Calculated properties

Compound	Symmetry	Functional	Result
ScZrZn₆	Amm2, #38	DFT (r2SCAN)	distance to the convex hull 15 meV per atom; cohesive energy per atom 2.64 eV per atom; electronic DOS g(E_F) 0.35 per eV per atom; band value of the electronic specific heat coefficient 6.56 mJ/(mol K²); density ρ 6.84 g/cm³
BaRu₂Ge₂	I4/mmm, #139	DFT (r2SCAN)	distance to the convex hull 26 meV per atom; cohesive energy per atom 4.99 eV per atom; electronic DOS g(E_F) 0.37 per eV per atom; band value of the electronic specific heat coefficient 4.30 mJ/(mol K²); density ρ 7.56 g/cm³
Ca₄Zn₂Ga	R3̄m, #166	DFT (r2SCAN)	distance to the convex hull 78 meV per atom; cohesive energy per atom 2.26 eV per atom; electronic DOS g(E_F) 0.66 per eV per atom; band value of the electronic specific heat coefficient 10.78 mJ/(mol K²); density ρ 3.08 g/cm³
Rh₅Be₇	Immm, #71	DFT (r2SCAN)	distance to the convex hull 1 meV per atom; cohesive energy per atom 5.12 eV per atom; electronic DOS g(E_F) 0.22 per eV per atom; band value of the electronic specific heat coefficient 6.4 mJ/(mol K²); density ρ 7.82 g/cm³
Np₂ClF₆	Immm, #71	DFT (r2SCAN)	distance to the convex hull 27 meV per atom; cohesive energy per atom 5.52 eV per atom; electronic DOS g(E_F) 0.55 per eV per atom; band value of the electronic specific heat coefficient 11.61 mJ/(mol K²); density ρ 7.41 g/cm³; formation energy with SOC -3.777 eV per atom
Pd6ZnSb	P4/mmm	DFT (r2SCAN)	distance to the convex hull 32 meV per atom; cohesive energy per atom 3.95 eV per atom; electronic DOS g(E_F) 0.64 per eV per atom; band value of the electronic specific heat coefficient 12.16 mJ/(mol K²); density ρ 11.16 g/cm³; formation energy with SOC -0.368 eV per atom
BaCrSe2	P4/nmm	r2SCAN+rVV10	distance to the convex hull 35 meV per atom; cohesive energy per atom 4.37 eV per atom; electronic DOS g(E_F) 0.06 per eV per atom; band value of the electronic specific heat coefficient 0.56 mJ/(mol K²); density ρ 5.30 g/cm³
Sr5Ag2Sn	I4/mcm	DFT (r2SCAN)	distance to the convex hull 25 meV per atom; cohesive energy per atom 2.65 eV per atom; electronic DOS g(E_F) 0.50 per eV per atom; band value of the electronic specific heat coefficient 9.52 mJ/(mol K²); density ρ 4.43 g/cm³; formation energy with SOC -0.405 eV per atom